## TaNb [Fd-3m]
r2SCAN meta-GGA results
wavenumber of the lowest-lying optical phonon at the Brillouin zone centre (negative if imaginary): 139.9 1/cm
average linear CTE at 300 K: 7.048 10⁻⁶/K
mode-averaged Grüneisen parameter at T = 300 K: 1.734
heat capacity C_p at 300 K: 50.56 J/(mol K)
entropy at 298.15 K: 78.02 J/(mol K)

## BaAg₂Sn₂ [I4/mmm, no. 139]
r2SCAN meta-GGA results
energy above the convex hull: 94 meV atom⁻¹
cohesive energy of the solid: 3.20 eV per atom
total density of states (TDOS) at E_F: 0.50 per eV per atom
band value of the electronic specific heat coefficient: 5.85 mJ/(mol K²)
calculated density: 7.20 g/cc
ΔE_f with SOC: -0.338 eV per atom
experiment: density = 7.47 g/cm³ (ThCr2Si2 type, X-ray density, X-ray diffraction)

## PbO-Nb₂O₅-ZrO₂-Bi₂O₃ glass (molar ratio 54.5:16.4:24.2:4.8)
r²SCAN+rVV10 results
remark: a learned potential made the glass; the cells have voids
phonon entropy at 300 K: 3.14 k_B per atom
zero-point vibrational energy (ZPVE): 57.2 meV atom⁻¹

## La₈AgSn₂ [C2/m, no. 12]
r2SCAN meta-GGA results
energy above the convex hull: 42 meV atom⁻¹
cohesive energy of the solid: 4.12 eV per atom
total density of states (TDOS) at E_F: 1.04 per eV per atom
band value of the electronic specific heat coefficient: 27.0 mJ/(mol K²)
calculated density: 6.58 g/cc
ΔE_f with SOC: -0.413 eV per atom